Calculated properties

crystal; symmetry; system; theory; result
Mg8NiIn5; I-4; -; r2SCAN; calculated density 4.36 g cm⁻³
MgAgSeSO6; Cm; -; LDA; density of electronic states g(E) within roughly 0.4 eV on either side of the Fermi level 0.276 states/eV per atom
K2TcBr2F4; C2/m; -; r2SCAN; "conduction-band effective mass at 9° from [10−1] 14 mₑ; b-axis electron effective mass 26 mₑ"
monoclinic HfO6Si2; C2/c; -; Boltzmann equation in r2SCAN; "relative coherence contribution to the lattice thermal conductivity at 300 K (BTE, r2SCAN) 2.81 %; ratio of maximum to minimum directional lattice thermal conductivity at 300 K from the Boltzmann transport equation with the r2SCAN functional 1.60; lowest directional κ_L at 300 K (r2SCAN, phonon BTE) 8.45 W/m·K; ⟨Γ/ω⟩ (phonon BTE, r2SCAN, 300 K) 1.11 %; lattice thermal conductivity (κ_xx + κ_yy + κ_zz)/3 at 300 K in r2SCAN 10.44 W/m·K"
Cu2MnTi3S8; R-3m; (10-11) surface, ending in Ti over Cu and, on the other side, ending in Cu over 4 S; r2SCAN; "average surface formation energy 0.89 J m⁻²; average isotropic surface stress (positive = tensile) -0.6 N/m"
monoclinic Li3RbSe2; C2/m; -; r2SCAN; "4p-projected electron count per Rb site in the occupied bands 6.0; VBM-referenced center of mass of the occupied Rb 4p partial DOS -10.56 eV; 4p-projected electron count per Se site in the occupied bands 5.4; VBM-referenced center of mass of the occupied Se 4p partial DOS -1.17 eV"
LaCuO3; R-3c; Na substituting for La, 1 in 8; PBEsol; substitutional energy 7.09 eV
monoclinic Sr3Co2CmO8; Cm; -; r2SCAN+U; "mean Bader charge on strontium atoms 1.59 e; mean Bader charge on cobalt atoms 1.59 e; mean net Bader charge per curium atom 2.09 e; mean Bader charge on oxygen atoms -1.25 e"